Simulation summary

GGA-PBEsol predicts that ZrNi2Hg3 in P6/mmm has a volume of the unit cell (Z = 1) of 107.8 Å³.
r2SCANh gives AgBiTe$_2$ (silver bismuth telluride) in R-3m a volume of the unit cell (hexagonal axes) of 354.8 Å³ and a number of atoms in the cell of 12.
CHGNet 0.3.0 (machine-learned potential) gives YScSi2O7 in C2 a volume of the unit cell (Z = 2) of 274.9 Å³.
WC predicts that SnFe$_2$Zr in Fm-3m has a volume of the unit cell (Z = 4) of 234.3 Å³.